At the DD-RSH-CAM level, a rhodium-for-aluminum substitution (RhAl) in α-Al<sub>2</sub>O<sub>3</sub> (remark: further charges may be stable) shows a ZPL energy for hole capture by the -1 charge state of 6.41 eV, a relaxation energy for hole capture in charge state -1 of 1.65 eV, an avg. phonon energy (h⁺ capture at q = -1) of 81 meV, a Huang–Rhys factor (lower bound) for hole capture in the -1 charge state of 20.4, a classical activation energy for non-radiative capture of a hole by the defect with charge -1 of 3.43 eV and a free-to-bound emission peak (radiative hole capture, initial q = -1) of 4.76 eV.
At the r²SCAN with HSE06 band edges level, a gallium vacancy defect (VGa) in Ir<sub>2</sub>GaBiS<sub>6</sub> (P2<sub>1</sub>/m, monoclinic) (remark: further charges may be stable) shows a ZPL energy for hole capture by the -2 charge state of 0.85 eV, a relaxation energy for hole capture in charge state -2 of 0.18 eV, an avg. phonon energy (h⁺ capture at q = -2) of 29 meV, a Huang–Rhys factor (lower bound) for hole capture in the -2 charge state of 6.3, a classical activation energy for non-radiative capture of a hole by the defect with charge -2 of 0.61 eV and a free-to-bound emission peak (radiative hole capture, initial q = -2) of 0.67 eV.
According to r²SCAN with HSE06 band edges, a nitrogen-for-oxygen substitution (NO) in orthorhombic Ba<sub>2</sub>SiO<sub>4</sub> (4c site (0.49, 0.25, 0.58)) has an E<sub>ZPL</sub> (electron capture, initial charge 0) of 3.70 eV, a reorganization energy for electron capture by the q = 0 defect of 1.25 eV, a mean phonon energy E<sub>ph</sub> for capture of an electron by the 0 charge state of 58 meV, a HR factor S, lower limit (e⁻ capture, charge state 0) of 21.7 and a peak emission energy E<sub>em</sub> for electron capture at charge 0 (if radiative) of 2.45 eV.
At the r²SCAN with HSE06 band edges level, Y on As's site in zircon-type YAsO4 (I41/amd) shows an E<sub>ZPL</sub> (electron capture, initial charge -1) of 3.33 eV, a reorganization energy for electron capture by the q = -1 defect of 1.12 eV, a mean phonon energy E<sub>ph</sub> for capture of an electron by the -1 charge state of 46 meV, a HR factor S, lower limit (e⁻ capture, charge state -1) of 24.4, a classical activation energy for non-radiative electron capture by a centre of charge -1 of 1.09 eV and a peak emission energy E<sub>em</sub> for electron capture at charge -1 (if radiative) of 2.21 eV.
At the r²SCAN with HSE06 band edges level, a zirconium-for-yttrium substitution (ZrY) in Mo<sub>4</sub>Y<sub>2</sub>O<sub>15</sub> (P2<sub>1</sub>/c, monoclinic) (remark: further charges may be stable) shows a ZPL energy for hole capture by the 0 charge state of 3.61 eV, a relaxation energy for hole capture in charge state 0 of 0.99 eV, an avg. phonon energy (h⁺ capture at q = 0) of 84 meV, a Huang–Rhys factor (lower bound) for hole capture in the 0 charge state of 11.7, a classical activation energy for non-radiative capture of a hole by the defect with charge 0 of 1.73 eV and a free-to-bound emission peak (radiative hole capture, initial q = 0) of 2.62 eV.
According to r²SCAN+rVV10 with HSE06 band edges, a bismuth vacancy defect (VBi) in Bi<sub>2</sub>Ba<sub>4</sub>O (I4mm, tetragonal) (on the 2a site, fractional coordinates 0, 0, 0.53) has a ZPL energy for hole capture by the +1 charge state of 0.62 eV, a relaxation energy for hole capture in charge state +1 of 0.43 eV, an avg. phonon energy (h⁺ capture at q = +1) of 14 meV, a Huang–Rhys factor (lower bound) for hole capture in the +1 charge state of 30.3 and a classical activation energy for non-radiative capture of a hole by the defect with charge +1 of 0.02 eV.
According to r²SCAN with HSE06 band edges, interstitial hydrogen (H<sub>i</sub>) in CaN<sub>6</sub> (Fddd, orthorhombic) has an E<sub>ZPL</sub> (electron capture, initial charge +1) of 2.65 eV and a reorganization energy for electron capture by the q = +1 defect of 1.95 eV.
At the r²SCAN with HSE06 band edges level, a fluorine-for-oxygen substitution (FO) in ZrHf<sub>7</sub>O<sub>16</sub> (P-1, triclinic) (lattice site 2i, frac. coords [0.24, 0.95, 0.36]) (remark: further charges may be stable) shows a ZPL energy for hole capture by the 0 charge state of 4.83 eV, a relaxation energy for hole capture in charge state 0 of 0.83 eV, an avg. phonon energy (h⁺ capture at q = 0) of 72 meV, a Huang–Rhys factor (lower bound) for hole capture in the 0 charge state of 11.6, a classical activation energy for non-radiative capture of a hole by the defect with charge 0 of 4.82 eV and a free-to-bound emission peak (radiative hole capture, initial q = 0) of 4.00 eV.